- orthorhombic RhSbS₃ in Pnma, S_Sb defect, growth conditions most conducive to defect formation: r²SCAN with HSE06 band edges midgap formation energy 1.33 eV
- orthorhombic LaGaO3 in Pnma, F on O's site, site 8d at 0.23 0.54 0.73, in the growth that favours it most: r²SCAN with HSE06 band edges (remark: further charges may be stable) midgap formation energy 0.13 eV
- rock-salt rubidium hydride in Fm3̄m, Ca_Rb defect, host decomposition products as atomic reservoirs: r²SCAN+rVV10 with HSE06 band edges midgap formation energy -0.26 eV
- tetragonal In₂AsP in I4̄2d, Asᵢ defect, growth conditions most conducive to defect formation: r²SCAN+rVV10 with HSE06 band edges midgap formation energy 2.62 eV
- tetragonal HgCd₃Te₄ (mercury cadmium telluride) in P4̄m2, Hg_Cd defect, Wyckoff position 2f (0.5, 0.5, 0.25), growth conditions most favorable for the defect: r²SCAN+rVV10 with HSE06 band edges midgap formation energy 0.02 eV
- cubic NaBa₄Sb₃O₁₂ in Im3̄m, Si_Sb defect, growth conditions most conducive to defect formation: r²SCAN with HSE06 band edges (remark: further charges may be stable) midgap formation energy 1.95 eV
- tetragonal CdZnGe₂P₄ in I4̄, C_P defect, growth conditions most conducive to defect formation: r²SCAN with HSE06 band edges midgap formation energy 2.13 eV
- Cu2HfTe2Se in C2/m, Cu on Hf's site, in the growth that favours it most: r²SCAN with HSE06 band edges (remark: further charges may be stable) midgap formation energy 1.01 eV